Simulation summary

According to vdW-DF-C09, Hg4S3Se (space group I4/mmm) has a unit cell volume of 330.4 Å³, a number of atoms in the cell of 16 and a volume per atom of 20.65 Å³.